DFT results

We ran r2SCAN+SOC on a cadmium-for-silver substitution (5-fold site) in Al4InAg3La2 [P-4m2, tetragonal] (1 in 12) (remark: doubtful: it includes the strain energy of another functional's geometry) and found that its substitution energy E_sub is 0.15 eV.

We ran PET-MAD-S 1.6 (machine-learned potential) on a cadmium-for-platinum substitution in Pt2Si3 [P63/mmc, hexagonal] (1 in 12) and found that its substitution energy E_sub is 3.26 eV.

We ran DFT-r2SCAN on a manganese-for-iron substitution in FeBe4Si [F-43m, cubic] (1 in 8) and found that its substitution energy E_sub is 0.43 eV.

We ran DFT-HSE06 on a cobalt-for-molybdenum substitution in Ni3Mo [P63/mmc, hexagonal] (1 in 6) and found that its substitution energy E_sub is -1.09 eV.

We ran DFT-r2SCAN on a silicon-for-germanium substitution (site 3 of 3) in Co6ZrGe6 [Immm, orthorhombic] (1 in 12) and found that its substitution energy E_sub is -0.66 eV.

When a vanadium-for-iron substitution in L10 FeNi (1 in 16) is calculated with DFT-r2SCAN (remark: doubtful), the substitution energy E_sub is -0.14 eV.

When an antimony-for-niobium substitution in palmierite-type Nb2Ba3O8 [R-3m, rhombohedral] (1 in 4) is calculated with TPSS (remark: doubtful: it includes the strain energy of another functional's geometry), the substitution energy E_sub is 4.19 eV.

We ran DFT-HSE06 on a silicon-for-carbon substitution in SnV4C2Se [P-6m2, hexagonal] (1 in 8) and found that its substitution energy E_sub is 2.01 eV.

We ran r2SCAN+rVV10 on a cadmium-for-indium substitution in Ga4In2As3Sb3 [P31m, trigonal] (1 in 6) (remark: doubtful: it includes the strain energy of another functional's geometry) and found that its substitution energy E_sub is 0.51 eV.

We ran PET-OMat-S (machine-learned potential) on a nickel-for-cobalt substitution in CuCoCa2N2 [Pmmm, orthorhombic] (1 in 4) and found that its substitution energy E_sub is -0.34 eV.

When a tin-for-aluminum substitution in AlGa2InP4 [I-4, tetragonal] (1 in 5) is calculated with optPBE-vdW (remark: doubtful: it includes the strain energy of another functional's geometry), the substitution energy E_sub is 2.39 eV.

We ran DFT-PBEsol on a hafnium-for-zirconium substitution in Ta2TiZrN4 [Pmm2, orthorhombic] (under -1% of biaxial strain in the (001) plane (on the ordered crystal's own axes), 1 in 4) (remark: doubtful) and found that its substitution energy E_sub is -0.12 eV.

We ran DFT-PBEsol on Ni substituting for Pd (next to 6 Pd and 8 Sc) in Sc4RhPd3 [P4/mmm] (1 in 12) and found that its substitution energy E_sub is 0.81 eV.

When a gallium-for-tin substitution (8-fold site) in Sn3PtBa [I4mm, tetragonal] (1 in 15) is calculated with DFT-PBEsol, the substitution energy E_sub is 0.16 eV.

We ran DFT-PBEsol on Pt substituting for Pd in Y2PdAs2 [P63mc] (1 in 8) and found that its substitution energy E_sub is -0.08 eV.

When a palladium-for-iridium substitution in CuIr2Ta [I4/mmm, tetragonal] (1 in 16) is calculated with r2SCAN+D3(BJ)-ATM, the substitution energy E_sub is 0.04 eV.

When Ge substituting for Mn in Heusler MnCo2Si [Fm-3m] (1 in 8) is calculated with MS-B86bl (remark: doubtful: it includes the strain energy of another functional's geometry), the substitution energy E_sub is 0.89 eV.

When a bromine-for-phosphorus substitution in ordered chalcopyrite SnZnP2 (1 in 16) is calculated with optB88-vdW (remark: doubtful: it includes the strain energy of another functional's geometry), the substitution energy E_sub is 0.64 eV.

When a gold-for-silver substitution (14-fold site) in Ag3ZrSc4 [P4/mmm, tetragonal] (1 in 12) is calculated with r2SCAN+SOC (remark: doubtful: it includes the strain energy of another functional's geometry), the substitution energy E_sub is -1.36 eV.

When Pt substituting for Ag in La2AgCu [Pmn21] (1 in 8) is calculated with r2SCAN+D3(BJ)-ATM+SOC (remark: doubtful: it includes the strain energy of another functional's geometry), the substitution energy E_sub is -2.16 eV.

We ran mBEEF on a silicon-for-arsenic substitution in In6P4AsSb [P3m1, trigonal] (1 in 4) (remark: doubtful: it includes the strain energy of another functional's geometry) and found that its substitution energy E_sub is 1.31 eV.

When Ru substituting for Y in 2H-YCuO2 [P63/mmc] (1 in 8) is calculated with PET-OMat-S+D3(BJ) (machine-learned potential), the substitution energy E_sub is 8.39 eV.

When a tantalum-for-zirconium substitution (site 1 of 2) in Zr4HfC5 [C2/m, monoclinic] (1 in 12) is calculated with r2SCAN+SOC (remark: doubtful: it includes the strain energy of another functional's geometry), the substitution energy E_sub is 0.29 eV.

We ran DFT-r2SCAN on a tungsten-for-platinum substitution in MnP-type PtSi (1 in 16) and found that its substitution energy E_sub is 1.35 eV.